{"compound": "Au7Fe", "space_group": "Im-3m", "method": "EAM (force field)", "unit cell volume [Å³]": 261.5, "number of atoms in the cell": 16, "volume per atom [Å³]": 16.35}
{"compound": "YPd2B2C", "space_group": "I4/mmm", "method": "MS2", "cell volume (12 atoms) [Å³]": 150.2, "volume per atom [Å³]": 12.52}
{"compound": "SrLaCuSi3", "space_group": "Fmmm", "method": "r2SCAN meta-GGA", "unit cell volume (48 atoms) [Å³]": 1051, "volume per atom [Å³]": 21.89}
{"compound": "Au4Ni", "space_group": "I4/mmm", "method": "vdW-DF-cx", "volume of the unit cell [Å³]": 161.1, "number of atoms in the cell": 10}
{"compound": "YBCO (Ba2YCu3O7)", "method": "r2SCAN meta-GGA", "conventional cell volume (Z = 1) [Å³]": 172.0, "volume per atom [Å³]": 13.23}
{"compound": "ordered In0.25Ga0.75P0.5As0.5", "space_group": "Cm", "method": "SevenNet-l3i5 (machine-learned potential)", "unit-cell volume [Å³]": 377.6, "number of atoms in the cell": 16, "volume per atom [Å³]": 23.60}
{"compound": "GeSi2", "space_group": "P-3m1", "method": "GFN1-xTB (tight binding)", "cell volume V [Å³]": 136.7, "number of atoms in the cell": 6}
{"compound": "Sr5Ge3H", "space_group": "I4/mcm", "method": "r2SCAN meta-GGA", "cell volume V [Å³]": 1037, "number of atoms in the cell": 36, "volume per atom [Å³]": 28.81}
{"compound": "In4P3N", "space_group": "P-43m", "method": "DFT (PBEsol)", "conventional cell volume [Å³]": 180.7, "number of formula units Z": 1}
{"compound": "ilmenite SnZnO3", "method": "rev-vdW-DF2", "volume of the conventional unit cell (hexagonal axes) [Å³]": 348.9, "number of atoms in the cell": 30}
{"compound": "Zr3SnCGe3", "space_group": "P3m1", "method": "MS-B86bl", "conventional cell volume [Å³]": 166.8, "number of atoms in the cell": 8}
{"compound": "Sn2TeS", "space_group": "P4/mmm", "method": "MACE-MPA-0 (machine-learned potential)", "unit cell volume [Å³]": 116.5, "number of formula units Z": 1}
{"compound": "Mo4S5Se2Te", "space_group": "P3m1", "method": "GFN1-xTB (tight binding)", "remark": "doubtful: it relaxed to a cell whose proportions differ from the given one's by over 8%", "conventional cell volume (12 atoms) [Å³]": 222.4, "volume per atom [Å³]": 18.53}
{"compound": "MgGeSe3", "space_group": "R-3", "method": "DFT (PBEsol)", "conventional cell volume (hexagonal axes) [Å³]": 667.4, "number of formula units Z": 6}
{"compound": "PbLi2GeTe4", "space_group": "I-42m", "method": "PET-OMat-S (machine-learned potential)", "unit-cell volume [Å³]": 488.5, "number of atoms in the cell": 16}
{"compound": "ε-NiIn", "space_group": "P6/mmm", "method": "PET-OMat-S (machine-learned potential)", "cell volume [Å³]": 105.2, "number of atoms in the cell": 6, "volume per atom [Å³]": 17.53}